Calculated properties

tetragonal BaAu<sub>2</sub>Br<sub>8</sub> (space group I422, tetragonal); r2SCAN+rVV10; E<sub>f</sub>: -0.80 eV atom⁻¹
rhombohedral BiCrF<sub>6</sub> (space group R-3, rhombohedral); r2SCAN+U and HSE06; low-frequency dielectric constant: 9.2
LaScMg4 (space group F-43m); r2SCAN meta-GGA; ε<sub>2</sub>^inter(0.5 eV): 106; ε<sub>2</sub>^inter(0.75 eV): 69; ε<sub>2</sub>^inter(1 eV): 36; ε<sub>2</sub>^inter(1.25 eV): 25; ε<sub>2</sub>^inter(1.5 eV): 16; ε<sub>2</sub>^inter(2 eV): 18
Ce1 In4 Pd2 (space group Pnma); r2SCAN meta-GGA; atomic volume: 21.9 Å^3/atom
orthorhombic UGeH (space group Cmcm, orthorhombic); r2SCAN meta-GGA; μ_0M_s: 0.71 T; P(E<sub>F</sub>): 50 %
monoclinic Na<sub>2</sub>DyIO<sub>6</sub> (space group P2<sub>1</sub>/c, monoclinic); HSE06 hybrid DFT (remark: 4f levels left out); computed minimum vertical gap between the valence and conduction bands: 4.66 eV; bandgap calculated with spin–orbit coupling (SOC): 4.64 eV; computed E<sub>g</sub>^dir (with SOC): 4.66 eV
BaInF5 (space group Immm); r2SCAN meta-GGA; unsigned quadrupole coupling constant (QCC) of In: 177 MHz; highest nuclear quadrupole resonance frequency of indium: 27.4 MHz
hexagonal ScMgZn (space group P6<sub>3</sub>/mmc, hexagonal); r2SCAN meta-GGA (remark: metallic, and in good metals electrons carry most of the heat); B/G: 1.73; longitudinal speed of sound: 5.46 km s⁻¹; S-wave velocity V<sub>S</sub>: 3.12 km s⁻¹; average sound velocity: 3.47 km s⁻¹; θ<sub>Debye</sub>: 385 K; minimum lattice contribution to the thermal conductivity: 0.91 W/mK
KNaZnCl4 (space group P21/m); r2SCAN+rVV10; average Bader volume of K: 21.3 Å3; average Bader volume of Na: 9.8 Å3; average Bader volume of Zn: 11.9 Å3; average Bader volume of Cl: 33.8 Å3
NiAsO4 (space group I41md); r2SCAN+U (remark: without LO-TO splitting); top zone-centre optical mode: 773 cm⁻¹
orthorhombic Hf<sub>2</sub>TaIrO<sub>8</sub> (space group Cmm2, orthorhombic); DSH; computed bandgap energy: 3.19 eV
orthorhombic cesium selenide (Cs<sub>2</sub>Se) (space group Fdd2, orthorhombic); HSE06 hybrid DFT; computed bandgap energy: 2.81 eV
Cr3Ge on Cd2SeTe(001); r2SCAN meta-GGA; interfacial energy per unit area (γ<sub>int</sub>): 1.21 J m-2
monoclinic MnSnS<sub>4</sub> (space group P2/m, monoclinic); r2SCAN+rVV10; distance to the convex hull: 50 meV/atom; cohesive energy E<sub>c</sub>: 3.82 eV atom⁻¹; density: 3.97 g/cm3; E<sub>form</sub> (SOC): -0.608 eV atom⁻¹
tetragonal Rb<sub>2</sub>MnCl<sub>4</sub>Br<sub>2</sub> (space group I4/mmm, tetragonal), constrained to the K<sub>2</sub>MnCl<sub>4</sub>Br<sub>2</sub> lattice; rSCAN; magnetic moment: 0.33 Bohr magnetons per atom
tetragonal Cu<sub>2</sub>Ag<sub>7</sub> (space group I4/mmm, tetragonal); r2SCAN meta-GGA; main component V<sub>zz</sub> of the EFG tensor at Cu: -0.16 ×10²¹ V/m²; quadrupole asymmetry parameter for copper: 0.00; unsigned quadrupole coupling constant (QCC) of Cu: 0.875 MHz; highest nuclear quadrupole resonance frequency of copper: 0.437 MHz
Ni2GaAs (space group P21/c); r2SCAN meta-GGA; N(E<sub>F</sub>): 0.31 per eV per atom
monoclinic Pd<sub>5</sub>Se<sub>2</sub>(001) surface (space group C2/c, monoclinic), film 10.9 angstroms in thickness; r2SCAN meta-GGA; computed bandgap energy: 0.00 eV
cubic KMgF<sub>3</sub>(100) grown on cubic SrZrO<sub>3</sub>(100); r2SCAN+rVV10; minimum interfacial distance: 1.93 Å; interface dipole: 0.182 eV
rhombohedral BaTiO<sub>3</sub>(11-20) grown on tetragonal CuAlSe<sub>2</sub>(110); r2SCAN+rVV10; work per unit area to separate the interface into two free surfaces: 1.33 J m-2; minimum interfacial distance: 1.77 Å; interface dipole: -1.64 eV
cubic MnPtCuGa (space group F-43m, cubic); r2SCAN meta-GGA; volume-normalized absorption cross section of a small nanosphere in water (400–700 nm): 23 μm²/μm³; volume-normalized absorption cross section of a small nanosphere in water (700–1350 nm): 6.5 μm²/μm³
IrAs3 (space group Im-3), electrons; r2SCAN + SOC (remark: The undoped crystal's own electrons and holes change the coefficient by 10 μV/K or more up to 10¹⁹ per cm³ at 600 K and up to 10¹⁹ at 900 K, and the second set's often at heavier doping and lower temperature too. Those values, of which some even have their sign reversed, hang on the gap, and on giving electrons and holes the same relaxation time. r2SCAN usually makes a gap too narrow. HSE06 gives these bands a gap of 0.78 eV); Seebeck coefficient at 300 K and a carrier concentration of 1e+18 cm⁻³: -625 μV/K; Seebeck coefficient at 300 K and a carrier concentration of 1e+19 cm⁻³: -429 μV/K; Seebeck coefficient at 300 K and a carrier concentration of 1e+20 cm⁻³: -247 μV/K; Seebeck coefficient at 300 K and a carrier concentration of 1e+21 cm⁻³: -92 μV/K
orthorhombic lithium peroxide (Li<sub>2</sub>O<sub>2</sub>) (space group Immm, orthorhombic); r2SCAN meta-GGA; main component V<sub>zz</sub> of the EFG tensor at Li: -0.131 ×10²¹ V/m²; quadrupole asymmetry parameter for lithium: 0.11; unsigned quadrupole coupling constant (QCC) of Li: 0.127 MHz; highest nuclear quadrupole resonance frequency of lithium: 0.064 MHz; main component V<sub>zz</sub> of the EFG tensor at O: 30.8 ×10²¹ V/m²; quadrupole asymmetry parameter for oxygen: 0.00
tetragonal BaMgO<sub>2</sub> (space group P4/nmm, tetragonal), Mg-site vacancy (VMg); r2SCAN with HSE06 band edges; photoluminescence linewidth at 300 K for recombination of a conduction-band electron with the defect in charge state -1: 0.58 eV